Computed values

When GaGe3Se4Y8 (space group R-3m, #166) is calculated with r2SCAN+rVV10, the volume of the conventional unit cell (hexagonal axes) is 1188 Å³, the number of atoms in the cell is 48 and the volume per atom is 24.74 Å³. We ran r2SCAN+U on F2Fe3H4KO12P3 (space group C2/c, #15) and found that its volume of the conventional unit cell (Z = 4) is 1122 Å³. We ran r2SCAN meta-GGA on L21 GaNi2Ta and found that its volume of the conventional unit cell is 207.7 Å³, its number of formula units Z is 4 and its volume per atom is 12.98 Å³. We ran DFT (PBEsol) on Ir3Sc2Zn (space group P-3m1, #164) and found that its volume of the conventional unit cell is 91.11 Å³ and its number of formula units Z is 1. We ran r2SCAN+rVV10 on F6InTa (space group R-3, #148) and found that its volume of the conventional unit cell (hexagonal axes) is 371.0 Å³ and its number of formula units Z is 3. We ran DFT (PBEsol) on Cu3V (space group Pm-3m, #221) and found that its volume of the conventional unit cell (4 atoms) is 49.22 Å³. When elemental chromium (space group Im-3m, #229) is calculated with r2SCAN meta-GGA, the volume of the conventional unit cell is 25.98 Å³ and the number of atoms in the cell is 2. We ran DFT (PBEsol) on Pb4Se4SnTe (space group R3m, #160) and found that its volume of the conventional unit cell (hexagonal axes) is 864.6 Å³, its number of formula units Z is 3 and its volume per atom is 28.82 Å³. When BrFLi (space group I4/mmm, #139) is calculated with SevenNet-l3i5 (machine-learned potential) (remark: doubtful: it relaxed to a cell whose proportions differ from the given one's by over 8%), the volume of the conventional unit cell (Z = 4) is 207.3 Å³. When IrRh2Y3Zn3 (space group P-62m, #189) is calculated with r2SCAN meta-GGA, the volume of the conventional unit cell (9 atoms) is 169.3 Å³. We ran DFT (PBEsol) on potassium azide (space group P4/mmm, #123) and found that its volume of the conventional unit cell (4 atoms) is 67.82 Å³. When CeMoO8Zr2 (space group Cmmm, #65) is calculated with r2SCAN+U, the volume of the conventional unit cell (Z = 2) is 317.3 Å³.